Crystal	Symmetry	Functional	Result
Be (beryllium)	P63/mmc	r²SCAN	unit cell volume (2 atoms) 15.82 Å³; volume per atom 7.911 Å³
I3 In1 Zn1	C2/m	rev-vdW-DF2	unit cell volume 764.7 Å³; number of formula units Z 4